- Cd2HgZnTe4 (cadmium mercury zinc telluride) in Cm: PBEsol volume of the conventional unit cell 522.2 Å³, number of atoms in the cell 16
- elpasolite Rb2KCrF6: PBEsol unit-cell volume 678.9 Å³, number of formula units Z 4, volume per atom 16.97 Å³
- La3RhPtAu4 intermetallic in Amm2: r²SCAN conventional cell volume (Z = 2) 430.2 Å³, volume per atom 23.90 Å³
- BaZn2P2 in Fmmm: HSE06 volume of the conventional unit cell (20 atoms) 413.5 Å³, volume per atom 20.68 Å³